According to r²SCAN+rVV10, YCeLi₂Te₄ (P2/m, monoclinic) has a cell volume V (8 atoms) of 236.8 Å³ and a volume per atom of 29.60 Å³.
According to r²SCAN, Sn₂In₂Pt₆B (R3̄m, rhombohedral) has a cell volume V (hexagonal axes, 33 atoms) of 609.8 Å³ and a volume per atom of 18.48 Å³.
At the r²SCAN level, ZrGe3 (Cmcm) shows a cell volume V of 293.8 Å³ and a number of atoms in the cell of 16.
According to r²SCAN, IrBaTe₃ (P2₁/c, monoclinic) has a cell volume V (Z = 4) of 680.6 Å³ and a volume per atom of 34.03 Å³.
At the r²SCAN level, ordered Ba₂CuO₂I₀.₅Cl₀.₅Br (Amm2, orthorhombic) shows a cell volume V (28 atoms) of 665.9 Å³.
At the r²SCAN+rVV10 level, ThAlTe₃ (R3̄, rhombohedral) shows a cell volume V (hexagonal axes) of 1079 Å³ and a number of atoms in the cell of 30.
According to MACE-MPA-0 (machine-learned potential), NbZrBaKO₆ (F4̄3m, cubic) has a cell volume V (40 atoms) of 577.3 Å³ and a volume per atom of 14.43 Å³.
According to vdW-DF-cx, In₃La (Pm3̄m, cubic) has a cell volume V of 105.0 Å³, a number of atoms in the cell of 4 and a volume per atom of 26.24 Å³.
At the r²SCAN level, TiCs₂F₆ (P3̄m1, trigonal) shows a cell volume V of 166.1 Å³ and a number of atoms in the cell of 9.
At the MACE-MPA-0 (machine-learned potential) level, Ir₇Nb (Fm3̄m, cubic) shows a cell volume V of 472.8 Å³, a number of formula units Z of 4 and a volume per atom of 14.78 Å³.
According to r²SCAN+rVV10, Sc5FePd4 (P4/mmm) has a cell volume V (10 atoms) of 170.3 Å³ and a volume per atom of 17.03 Å³.
According to r²SCAN, AlO (Imm2, orthorhombic) has a cell volume V of 116.4 Å³ and a number of atoms in the cell of 8.
According to r²SCAN, Pb₃AgZr₅ (P6₃/mcm, hexagonal) has a cell volume V (18 atoms) of 404.1 Å³.
At the LDA level, FeRu (Pm3̄m, cubic) shows a cell volume V of 24.07 Å³, a number of formula units Z of 1 and a volume per atom of 12.04 Å³.
At the MS-B86bl level, ZrCoNi2Al4 (P4/mmm) shows a cell volume V (8 atoms) of 110.0 Å³ and a volume per atom of 13.75 Å³.
According to PBE, IrU₃Sb₄ (I4̄2d, tetragonal) has a cell volume V (Z = 4) of 819.8 Å³.
According to HSE06, Ag4S3O3 (P1) has a cell volume V of 171.2 Å³, a number of atoms in the cell of 10 and a volume per atom of 17.12 Å³.
At the r²SCAN level, Cd₃Cu (P4₂/mnm, tetragonal) shows a cell volume V (Z = 4) of 320.8 Å³.
According to rSCAN, B1 TiC has a cell volume V (Z = 4) of 80.73 Å³.
At the r²SCAN+D3 level, spinel ZnCr2S4 (Fd-3m) (remark: D3 may have made this false) shows a cell volume V (Z = 8) of 990.1 Å³ and a volume per atom of 17.68 Å³.
According to MS1, CaH4O2BrCl (Imm2) has a cell volume V of 329.8 Å³ and a number of atoms in the cell of 18.
According to PBE, Nb₂CN (Imm2, orthorhombic) has a cell volume V (Z = 8) of 353.5 Å³ and a volume per atom of 11.05 Å³.
At the r²SCAN+rVV10 level, β-SeO₂ shows a cell volume V of 165.9 Å³, a number of atoms in the cell of 12 and a volume per atom of 13.83 Å³.
At the PET-OMat-S (machine-learned potential) level, Ni₃Y (Pm3̄m, cubic) shows a cell volume V of 56.89 Å³, a number of formula units Z of 1 and a volume per atom of 14.22 Å³.